Computed values

Q: What does DFT-r2SCAN give for BeN₂Ti (P3̄m1, trigonal)?
A: The ρ_calc is 3.98 g/cm³ and the E_coh is 5.94 eV per atom.